First-principles data

Formula, Space group, System, Theory, Result
inverse Heusler V2FeAl, -, "j: 0.45, double counting: fixed, bands: r2scan, kelvin: 600", "r2SCAN+DMFT at 600 K with J = 0.45 eV and a fixed double counting, paramagnetic", "gap in the paramagnetic DMFT spectral function 0.0 eV; DMFT long-time local moment along one axis in the paramagnetic state, maximum over sites 0.95 Bohr magnetons; largest DMFT instantaneous local moment m_inst along the spin quantisation axis 1.98 Bohr magnetons"
Cr6TcOs, Pm-3, "double counting: fixed, kelvin: 600", "PBEsol+DMFT at 600 K with a fixed double counting, paramagnetic", "gap in the paramagnetic DMFT spectral function 0.0 eV; effective mass enhancement from dynamical mean-field theory 1.30; DMFT Sommerfeld coefficient Cel/T per formula unit 36.2 mJ/(mol K²); DMFT long-time local moment along one axis in the paramagnetic state, maximum over sites 0.30 Bohr magnetons; largest DMFT instantaneous local moment m_inst along the spin quantisation axis 2.02 Bohr magnetons"
VCo4H5, I4/m, "double counting: fixed, bands: pbesol, kelvin: 600", "PBEsol+DMFT at 600 K with a fixed double counting, paramagnetic", "gap in the paramagnetic DMFT spectral function 0.0 eV; effective mass enhancement from dynamical mean-field theory 1.62; DMFT Sommerfeld coefficient Cel/T per formula unit 45.1 mJ/(mol K²); DMFT long-time local moment along one axis in the paramagnetic state, maximum over sites 0.31 Bohr magnetons; largest DMFT instantaneous local moment m_inst along the spin quantisation axis 1.85 Bohr magnetons"
Cu3MgAl2O6, C2/m, "double counting: following, bands: pbesol, kelvin: 600", "PBEsol+DMFT at 600 K, paramagnetic", "gap in the paramagnetic DMFT spectral function 0.0 eV; effective mass enhancement from dynamical mean-field theory 1.81; DMFT Sommerfeld coefficient Cel/T per formula unit 11.9 mJ/(mol K²); DMFT long-time local moment along one axis in the paramagnetic state, maximum over sites 0.24 Bohr magnetons; largest DMFT instantaneous local moment m_inst along the spin quantisation axis 0.72 Bohr magnetons"
Pd2CoIn, I4/mmm, "double counting: fixed, kelvin: 600", "PBEsol+DMFT at 600 K with a fixed double counting, paramagnetic", "gap in the paramagnetic DMFT spectral function 0.0 eV; DMFT long-time local moment along one axis in the paramagnetic state, maximum over sites 1.90 Bohr magnetons; largest DMFT instantaneous local moment m_inst along the spin quantisation axis 1.99 Bohr magnetons"
Ni2SiO4 (nickel orthosilicate), Fd-3m, "u: 6.0, double counting: following, bands: r2scan, kelvin: 600", "r2SCAN+DMFT at 600 K with U = 6 eV, paramagnetic", "gap in the paramagnetic DMFT spectral function 4.5 eV; DMFT long-time local moment along one axis in the paramagnetic state, maximum over sites 1.84 Bohr magnetons; largest DMFT instantaneous local moment m_inst along the spin quantisation axis 1.88 Bohr magnetons"
CoGa4Al, I4/mcm, -, "r2SCAN+DMFT at 600 K with a fixed double counting, paramagnetic", "gap in the paramagnetic DMFT spectral function 0.0 eV; effective mass enhancement from dynamical mean-field theory 1.09; DMFT Sommerfeld coefficient Cel/T per formula unit 6.2 mJ/(mol K²); largest DMFT instantaneous local moment m_inst along the spin quantisation axis 1.34 Bohr magnetons; DMFT long-time local moment along one axis in the paramagnetic state, maximum over sites 0.08 Bohr magnetons"
ReMnRh6, P4/mmm, -, "r2SCAN+DMFT at 600 K with a fixed double counting, paramagnetic", "gap in the paramagnetic DMFT spectral function 0.0 eV; largest DMFT instantaneous local moment m_inst along the spin quantisation axis 3.84 Bohr magnetons; DMFT long-time local moment along one axis in the paramagnetic state, maximum over sites 3.68 Bohr magnetons"
Ba6RuNb9O30, Cmm2, "double counting: following, bands: r2scan, kelvin: 600", "r2SCAN+DMFT at 600 K, paramagnetic", "gap in the paramagnetic DMFT spectral function 0.0 eV; DMFT long-time local moment along one axis in the paramagnetic state, maximum over sites 0.35 Bohr magnetons; largest DMFT instantaneous local moment m_inst along the spin quantisation axis 1.34 Bohr magnetons"
MnFe4Ga, P-1, -, "r2SCAN+DMFT at 600 K with a fixed double counting, paramagnetic", "gap in the paramagnetic DMFT spectral function 0.0 eV; largest DMFT instantaneous local moment m_inst along the spin quantisation axis 3.09 Bohr magnetons; DMFT long-time local moment along one axis in the paramagnetic state, maximum over sites 2.62 Bohr magnetons"
Ba2MnS3, Pnma, -, "r2SCAN+DMFT at 600 K with a fixed double counting, paramagnetic", gap in the paramagnetic DMFT spectral function 1.9 eV; largest DMFT instantaneous local moment m_inst along the spin quantisation axis 4.50 Bohr magnetons; long-lived local magnetic moment (DMFT) 4.45 Bohr magnetons